1. Co3MnNb2 [R-3m, #166]: DFT-r2SCAN magnitude of the Mn quadrupole coupling constant 16.3 MHz, highest Mn NQR frequency 4.88 MHz, electric field gradient Vzz at Co -3.87 ×10²¹ V/m², EFG asymmetry parameter η at the Co site 0.79, magnitude of the Co quadrupole coupling constant 39.3 MHz, highest Co NQR frequency 7.85 MHz
2. AuSrBaGeSi2 [Fmmm, #69]: DFT-r2SCAN magnitude of the Sr quadrupole coupling constant 9.21 MHz, highest Sr NQR frequency 1.41 MHz, electric field gradient Vzz at Ge -6.58 ×10²¹ V/m², EFG asymmetry parameter η at the Ge site 0.46, magnitude of the Ge quadrupole coupling constant 31.2 MHz, highest Ge NQR frequency 5.11 MHz